| Formula | Symmetry | Method | Gibbs free energy of OH adsorption [eV] | Overpotential for the oxygen evolution reaction (OER) [V] | Reaction free energy of the OH* → O* step [eV] | abs(ΔG_O* − ΔG_OH* − 1.6 eV) [eV] |
|---|---|---|---|---|---|---|
| Dy1 O3 V1 | Pnma | r2SCAN+U | -1.29 | 1.68 | 0.56 | 1.04 |